Computed values

* MoFePt2 (I4/mmm): r²SCAN minimum molybdenum–iron bond distance d_min 2.71 Å, Pt–Pt nearest-neighbor distance 2.71 Å
* orthorhombic MgZnF4 (Pnc2, No. 30), 600 K: r²SCAN phonon frequency below which 50% of the heat is carried 77 cm^-1, phonon frequency below which 90% of the heat is carried 234 cm^-1
* trigonal PdZnSb2 (P-3m1, No. 164): HISS computed energy gap 0.00 eV
* monoclinic Ti3C2O (C2/m, No. 12): GGA-PBEsol computed energy gap 0.00 eV
* orthorhombic sulfur(IV) oxide (SO2) (Ama2, No. 40): HSE computed energy gap 5.89 eV
* fluorite-type tin(IV) oxide: HSE computed energy gap 1.80 eV; vs experimental value: SnO2 (rutile, P42/mnm): band gap 3.59 eV (direct forbidden)
* trigonal RbInUBr6 (P-31c, No. 163): r2SCAN+U shifted to the HSE06 gap ordinary index n_o at 589 nm (E ⊥ c) 1.90, refractive index along the c axis at 589 nm 1.80
* rhombohedral LaYTe2 (R3m, No. 160): r2SCAN+rVV10 abs. cross section per particle volume (small sphere in water, 400–700 nm) 17 μm²/μm³, abs. cross section per particle volume (small sphere in water, 700–1350 nm) 14 μm²/μm³
* hexagonal WMoSe4 (P-6m2, No. 187), tungsten vacancy defect (v(W)), growth conditions giving the lowest defect formation energy: r2SCAN+rVV10 with HSE06 band edges (remark: further charges may be stable) defect formation energy at mid-gap 3.30 eV
* GaB2NAs2 (P3m1): GGA-PBEsol frequency of the lowest Γ-point optical mode (negative values denote imaginary frequencies) 104.1 cm^-1
* (112) tetragonal CuInSiS4 surface (I-4, No. 82), outermost layer 2 S, subsurface S, from the bulk band edges: HSE E_vac − E_CBM 4.38 eV
* tetragonal Sr4Fe3O10 (I4/mmm, No. 139): r2SCAN+U V/N 12.1 Å³ per atom